Simulation summary

## trigonal CdTe3 (cadmium telluride) in P-3m1, (11-22)-oriented surface
r²SCAN+D4 results
remark: perhaps lowered by a distortion
surface energy per unit area: 0.07 J/m^2

## rhombohedral ZnCoF6 (zinc cobalt fluoride) in R-3, (0001)-oriented surface, terminated by a half-occupied layer of Zn over 3 F
r²SCAN+U results
surface energy per unit area: 0.48 J/m^2